Formula & Space group & Case & Functional & Remark & Result & experiment \\
\hline
amorphous Sc$_{40}$O$_{60}$ & - & N$_\text{i}$, site-averaged & r²SCAN & the same calculation in HSE06 failed its lab check; a learned potential made the glass & E(3-/-) - E$_{VBM}$ 2.18 eV; E(3-/+) - E$_{VBM}$ 1.97 eV & - \\
hcp Cd & P6$_3$/mmc & - & GGA-PBEsol & - & incompressibility 53 GPa & bulk modulus = 46.7 GPa (hcp) \\
cubic SnMnCo$_2$ & Fm$\bar{3}$m & - & r²SCAN & - & theoretical density 9.19 g/cm³; decomposition energy (negative if stable) -19 meV/atom; cohesive energy E$_c$ 4.12 eV per atom; total DOS at the Fermi energy 0.38 per eV per atom & - \\
rhombohedral TeS$_2$ & R$\bar{3}$m & - & HSE06 & - & calculated bandgap energy 0.78 eV & - \\
tetragonal CaSr$_2$SbN & P4/mmm & - & r2SCAN+rVV10 & - & hole effective mass in the ab plane 0.32 mₑ; m$_h$* along c 0.56 mₑ & - \\
Cu2In2Sn & P-3m1 & - & PET-MAD-S 1.6 (machine-learned potential) & - & volume per atom 19.9 Å³ per atom & - \\
hexagonal Ni$_3$Co & P6$_3$/mmc & - & r²SCAN & - & modulus of rigidity 80 GPa & - \\
monoclinic Th$_6$PSe$_3$S$_2$ & C2/m & - & r2SCAN+rVV10 & - & mean energy of the filled selenium 4p states measured from the Fermi level -5.00 eV; number of electrons in occupied 3p states per S atom 4.2; mean energy of the filled sulfur 3p states measured from the Fermi level -5.46 eV & - \\
monoclinic Fe$_3$O$_4$ & P2/m & - & HSE06 & - & calculated bandgap energy 0.89 eV & - \\
trigonal ordered CdSe$_{0.5}$S$_{0.5}$ & P3m1 & CB electrons & HSE06+SOC & - & thermopower at 900 K for a doping level of 1e+18 cm⁻³ -394 μV K⁻¹; thermopower at 900 K for a doping level of 1e+19 cm⁻³ -206 μV K⁻¹; thermopower at 900 K for a doping level of 1e+20 cm⁻³ -72 μV K⁻¹ & - \\
film of CrSi2-type TaGe$_2$(0001) on trigonal Te(10$\bar{1}$0) & - & - & r2SCAN+rVV10 with HSE06 band edges & this method failed a lab check: a barrier's change between two metals on one substrate & n-SBH 0.34 eV; p-SBH 0.07 eV & - \\
tetragonal Pt$_5$Co & P4/mmm & - & r²SCAN & - & cobalt 3d density of states at the Fermi energy per eV per cobalt atom 1.05; platinum 5d density of states at the Fermi energy per eV per platinum atom 0.99 & - \\
rhombohedral K$_3$Na$_3$Nb$_8$O$_{35}$P$_5$ & R32 & - & r²SCAN & - & modulus of rigidity 55.3 GPa; Young's modulus of elasticity 141 GPa; Poisson's ratio 0.27; theoretical density 3.84 g/cm³; K 104 GPa; universal elastic anisotropy (A$_U$) 0.47 & - \\
tetragonal RhMg$_2$ & I4/mmm & (001) slab, Mg-terminated, with Rh beneath & r²SCAN & - & vacuum work function 3.16 eV & - \\
monoclinic Sn$_3$In$_2$Ba & C2/m & - & r²SCAN & - & electronic DOS at the Fermi energy 0.41 per eV per atom & - \\
MgRu6As4 & P-6m2 & - & r²SCAN & - & plasma frequency 3.11 eV; rms band velocity at the Fermi level 3.60 ×10⁵ m/s; product of resistivity and mean free path 19.2 ×10⁻¹⁶ Ω m²; smallest intraband plasma frequency 2.69 eV; max. plasma freq. 3.81 eV; product of bulk resistivity and mean free path (ρ$_{0λ}$) along the optimal axis 12.1 ×10⁻¹⁶ Ω m² & - \\
tetragonal AlPO$_4$ & I$\bar{4}$ & T = 300 K & r²SCAN & - & volumetric heat capacity at constant volume 1.62 MJ/(m³ K) & - \\
monoclinic Pt$_6$Co$_5$Mn & P2/m & - & r²SCAN & - & nearest-neighbour bond length d(Co–Pt) 2.63 Å; Co–Co nearest-neighbor distance 2.64 Å; nearest-neighbour bond length d(Mn–Pt) 2.68 Å & - \\
tetragonal Ga$_3$AuPd$_4$Sr$_2$ & P$\bar{4}$m2 & - & r²SCAN & - & nearest-neighbour bond length d(Pd–Ga) 2.46 Å; nearest-neighbour bond length d(Pd–Au) 2.68 Å; nearest-neighbour bond length d(Sr–Pd) 3.30 Å & - \\
orthorhombic AuPdRhHf & Pmmm & - & r²SCAN & - & highest Hf NQR frequency 34.9 MHz; EFG tensor eigenvalue V$_{zz}$ for Rh -8.92 ×10²¹ V/m²; (V$_{xx}$ − V$_{yy}$)/V$_{zz}$ at the Rh site 0.05 & - \\
monoclinic AuAgF$_4$ & C2/c & - & r2SCAN+rVV10 & - & single-crystal elastic constant C44 31.9 GPa; single-crystal elastic constant C55 14.6 GPa; single-crystal elastic constant C66 9.1 GPa; single-crystal elastic constant C15 13.0 GPa; single-crystal elastic constant C25 14.8 GPa; single-crystal elastic constant C35 7.0 GPa & - \\
NaNCO & R3m & - & vdW-DF2 & - & calculated bandgap energy 4.19 eV & - \\
interface of ZnSe with ZnTe$_{0.5625}$S$_{0.4375}$ on a (001) GaAs substrate & - & - & HSE06+SOC & - & conduction band offset E$_c$(second layer) − E$_c$(first layer) 0.333 eV; valence band offset E$_v$(first layer) − E$_v$(second layer) -0.669 eV; calculated band gap of the first layer 2.318 eV; calculated band gap of the second layer 1.982 eV & - \\
Ca6Sn2P & P-62m & - & r²SCAN & - & electronic DOS at the Fermi energy 0.37 per eV per atom & - \\
rhombohedral Al$_9$LaCa$_2$ & R$\bar{3}$m & - & r²SCAN & - & EFG tensor eigenvalue V$_{zz}$ for Ca -0.15 ×10²¹ V/m²; (V$_{xx}$ − V$_{yy}$)/V$_{zz}$ at the Ca site 0.00; magnitude of C$_Q$(Ca) 0.146 MHz; highest Ca NQR frequency 0.031 MHz; EFG tensor eigenvalue V$_{zz}$ for La 3.02 ×10²¹ V/m²; (V$_{xx}$ − V$_{yy}$)/V$_{zz}$ at the La site 0.00 & - \\
tetragonal Zn$_2$Ir$_4$TiGe & P4/mmm & 193Ir Mössbauer effect & r²SCAN & - & Ir Mössbauer isomer shift with respect to iridium metal -0.64 mm/s & - \\
orthorhombic TiTl$_2$Cl$_5$ & Pmmm & - & HSE06 & - & calculated bandgap energy 2.57 eV & - \\
hexagonal Zn$_2$Ba$_2$Sb$_2$O & P6$_3$/mmc & temperature: 600, bands: hse06, carriers: holes, doping: 19 & AMSET without the carriers' screening of phonons (r2SCAN's bands fitted to HSE06's, without spin-orbit coupling) & - & p-type Seebeck coefficient S (10¹⁹ cm⁻³, 600 K, AMSET) 320 μV K⁻¹; (S²σ)_max for hole doping (AMSET, T = 600 K) 10.9 μW/(cm K²); maximum p-type power factor along the best axis at 600 K from AMSET 14.6 μW/(cm K²); p-type power factor anisotropy at 600 K (AMSET, best-axis peak over worst-axis value at the same doping) 4.1; peak p-type ZT at 600 K with an assumed lattice thermal conductivity 0.47 & - \\
Sr3GeO & Pnma & at 6 GPa & HSE06 & - & calculated bandgap energy 0.65 eV & - \\
hexagonal ZrScN & P$\bar{6}$m2 & - & r²SCAN & - & r2SCAN resistivity of a square wire of width 8 nm at 300 K, including any spin-orbit correction 64.1 uOhm cm; τ$_{Drude}$ (300 K, r2SCAN, SOC-corrected where applicable) 21.7 fs; phonon-limited resistivity at 77 K from the Ziman formula (r2SCAN, including any spin-orbit correction) 7.91 uOhm cm; plasma energy ħω_p calculated with r2SCAN, including any SOC shift 2.16 eV; relative increase in electron-phonon resistivity with temperature at 300 K in r²SCAN (spin-orbit correction included, if any) 0.378 % per K; resistivity along the most resistive direction divided by that along the least resistive (r²SCAN, any spin-orbit correction included) 3.79 & - \\
monoclinic VBa$_2$Se$_5$ & Cm & - & r2SCAN+rVV10 & metallic, and in good metals electrons carry most of the heat & B/G 2.19; longitudinal elastic wave velocity (v$_l$) 3.33 km/s; sound velocity v$_T$ (shear mode) 1.77 km/s; average sound velocity 1.98 km/s; θ$_D$ 190 K; κ$_L$,min 0.40 W m-1 K-1 & - \\
LaCoNiP2 & I-4m2 & - & r²SCAN & - & d(log moment)/d(log volume) 0.02; K 118 GPa & - \\